DFT results

Calculations on Li<sub>2</sub>ZnCl<sub>4</sub> (dilithium tetrachlorozincate) [Fd-3m] with DFT (r2SCAN) yield an isochoric heat capacity C<sub>V</sub> at T = 50 K of 44.8 J/(mol K), an isochoric heat capacity C<sub>V</sub> at T = 100 K of 102.2 J/(mol K), an isochoric heat capacity C<sub>V</sub> at T = 200 K of 148.4 J/(mol K), an isochoric heat capacity C<sub>V</sub> at T = 298 K of 161.7 J/(mol K), an isochoric heat capacity C<sub>V</sub> at T = 600 K of 171.5 J/(mol K) and an isochoric heat capacity C<sub>V</sub> at T = 1000 K of 173.6 J/(mol K). With DFT (r2SCAN), we obtain for MgSnTeO<sub>6</sub> [P-31c] an isochoric heat capacity C<sub>V</sub> at T = 50 K of 18.0 J/(mol K), an isochoric heat capacity C<sub>V</sub> at T = 100 K of 55.8 J/(mol K), an isochoric heat capacity C<sub>V</sub> at T = 200 K of 121.5 J/(mol K), an isochoric heat capacity C<sub>V</sub> at T = 298 K of 162.0 J/(mol K), an isochoric heat capacity C<sub>V</sub> at T = 600 K of 205.2 J/(mol K) and an isochoric heat capacity C<sub>V</sub> at T = 1000 K of 216.9 J/(mol K). Calculations on NaNbO<sub>2</sub> [P6<sub>3</sub>/mmc] with DFT (r2SCAN) yield an isochoric heat capacity C<sub>V</sub> at T = 50 K of 4.4 J/(mol K), an isochoric heat capacity C<sub>V</sub> at T = 100 K of 23.2 J/(mol K), an isochoric heat capacity C<sub>V</sub> at T = 200 K of 58.4 J/(mol K), an isochoric heat capacity C<sub>V</sub> at T = 298 K of 76.4 J/(mol K), an isochoric heat capacity C<sub>V</sub> at T = 600 K of 92.8 J/(mol K) and an isochoric heat capacity C<sub>V</sub> at T = 1000 K of 97.2 J/(mol K). Calculations on MgAl<sub>2</sub>Se<sub>2</sub>S<sub>2</sub> [R-3m] with r²SCAN+rVV10 yield an isochoric heat capacity C<sub>V</sub> at T = 50 K of 33.6 J/(mol K), an isochoric heat capacity C<sub>V</sub> at T = 100 K of 83.3 J/(mol K), an isochoric heat capacity C<sub>V</sub> at T = 200 K of 134.4 J/(mol K), an isochoric heat capacity C<sub>V</sub> at T = 298 K of 153.3 J/(mol K), an isochoric heat capacity C<sub>V</sub> at T = 600 K of 168.7 J/(mol K) and an isochoric heat capacity C<sub>V</sub> at T = 1000 K of 172.2 J/(mol K).